Calculated properties

Ag2IrBr6 in R-3 | HSE06+D3(BJ) | V/N 24.9 Å3/atom
K2IF in P4/nmm | r2SCAN+rVV10 | hull distance 3 meV atom⁻¹ | cohesive energy Ec 3.37 eV/atom | ρ 3.09 g/cm3 | formation energy with SOC -2.320 eV/atom
germanium-antimony-selenium glass (7 at.% Ge, 31 at.% Sb and 62 at.% Se) | r2SCAN+rVV10 (remark: a learned potential made the glass; this method failed its lab check; its conductivities tend to be low) | harmonic (Allen-Feldman) thermal conductivity at 100 K 0.147 W/mK | harmonic (Allen-Feldman) thermal conductivity at 150 K 0.156 W/mK | harmonic (Allen-Feldman) thermal conductivity at 200 K 0.160 W/mK | harmonic (Allen-Feldman) thermal conductivity at 250 K 0.162 W/mK | harmonic (Allen-Feldman) thermal conductivity at 400 K 0.164 W/mK | harmonic (Allen-Feldman) thermal conductivity at 500 K 0.165 W/mK
Ti3W(PO4)6 in R3, Ti on W's site | HSE06 (remark: further charges may be stable) | (-2/+1) CTL above the VBM 0.94 eV | (-2/+1) CTL below the CBM 2.99 eV
Cu2Si in C2/m | r2SCAN | ωp 6.27 eV | square root of the mean-square Fermi velocity 8.40 ×10⁵ m/s | ρλ 11.2 ×10⁻¹⁶ Ω m² | smallest intraband plasma frequency 5.51 eV | largest principal plasma frequency 6.84 eV | ρ × λ (best axis) 10.2 ×10⁻¹⁶ Ω m²
Sc4ZrPd in P4/mmm | r2SCAN | unscreened free-carrier plasma energy ħω_p 3.09 eV | minimum Drude plasma frequency over polarization directions 1.61 eV | energy of the lowest-lying plasmon 13.50 eV | plasmonic quality factor −ε1/ε2 at 633 nm 0.32 | solar absorptance of an opaque sample 41 % | visible transmittance T_vis at a film thickness of 10 nm 35 %
chromium monoboride in Pnma | r2SCAN | dNN(B–B) 1.78 Å | shortest Cr–B bond length 2.16 Å
C16H20CaO12P2 in P-1 | r2SCAN+rVV10 | me* along a 0.87 m_e | electron effective mass at 3° from the normal to the ac plane 2.2 m_e